PtCu2Be9 in P-4m2, (113) surface | r²SCAN | surface energy 2.43 J/m²
Fe2Mo3O12 in P-1, (01-1) surface | r2SCAN+U+rVV10 | surface energy 0.41 J/m²
SnS (0 1 0) in Cmc21, Sn-terminated, with S beneath | r2SCAN+rVV10 | surface energy 0.26 J/m²
WIr2Ga (1 1 0) in P4/mmm, 6.0 Å thin film | LDA (remark: doubtful: it includes the strain energy of another functional's geometry) | surface energy 3.21 J/m²
SiS2 (1 0 1) in I-42d | r²SCAN | surface energy 0.12 J/m²
Ca4Au2Ge (0001) in R-3m, 16.5 Å thin film | PET-OMat-S (machine-learned potential) | surface energy 0.38 J/m²
Ta4In (1 0 0) in C2/m, 20.3 Å thin film | HSE06 (remark: doubtful: it includes the strain energy of another functional's geometry) | surface energy 3.55 J/m²
GaSnBi (1 1 0) in I4mm, 12.2 Å thin film | r2SCAN+SOC | surface energy 0.26 J/m²
Ca4GeN4 (0 1 0) in P-1, Ca-terminated, with Ca and N beneath | r²SCAN (remark: The ionisation energy lies outside the usual range, so it may be wrong) | surface energy 1.05 J/m²
AgGeSbSe3 (0 0 1) in P21/c | r²SCAN | surface energy 0.21 J/m²
Y3ZnGa3Ge2 (10-10) in P-62m, 12.2 Å thin film | PET-OMAD-S (machine-learned potential) | surface energy 1.01 J/m²
HfMoGe in Pnma, (001) surface, 12.4 Å film | HSE06 (remark: doubtful: it includes the strain energy of another functional's geometry) | surface energy 2.40 J/m²
Sc5Te4Se4 (0 0 1) in P2/m | r2SCAN+rVV10 | surface energy 0.13 J/m²
rock salt PbSe (2 1 0) in Fm-3m | r2SCAN+rVV10 | surface energy 0.45 J/m²
LaAlSi (1 1 0) in I41md | r²SCAN | surface energy 1.13 J/m²
Ag6MnF12 (0001) in R-3 | r²SCAN | surface energy 0.23 J/m²
CdSiP2 (1 0 2) in I-42d | r²SCAN | surface energy 0.83 J/m²
Tl3SrBiTe4 (3 1 -2) in Cm | r2SCAN+rVV10 | surface energy 0.31 J/m²
Ag2Ga2TeS3 in C2, (101) surface | r²SCAN | surface energy 0.41 J/m²
CeMnSi2 (0 1 0) in Cmcm, Si-terminated, with Ce beneath | r²SCAN | surface energy 1.45 J/m²
TiTaReOs (01-12) in R-3m | r²SCAN | surface energy 3.59 J/m²
Li3Hg5Bi in P-62m, (10-10) surface | PBEsol | surface energy 0.49 J/m²
rhombohedral MoS2 (0001) | r2SCAN+D4 | surface energy 0.17 J/m²
Ti3BeP2 in Pnma, (102) surface | r2SCAN+rVV10 | surface energy 2.35 J/m²
CuAl in Pm-3m, (210) surface | r²SCAN | surface energy 1.11 J/m²
LaNi4In6 (0 0 1) in I-42m, 14.2 Å thin film | r²SCAN | surface energy 1.34 J/m²
ZrTa2Al4 (1 0 1) in I4/mmm, 8.4 Å thin film | r²SCAN | surface energy 2.06 J/m²
ordered Sn0.4Ge0.6S0.4Se0.6 (0 1 0) in Cm, 7.9 Å thin film | MACE-MPA-0 (machine-learned potential) | surface energy 0.11 J/m²
SmGd3Al4O12 (1 2 -1) in Pm | r²SCAN | surface energy 1.61 J/m²
BaAu5 (11-20) in P6/mmm | r2SCAN+rVV10 | surface energy 1.03 J/m²
KHg2 in Imma, (011) surface | r²SCAN | surface energy 0.22 J/m²
Fe6CoGe (1 1 3) in P4/mmm | r²SCAN | surface energy 2.20 J/m²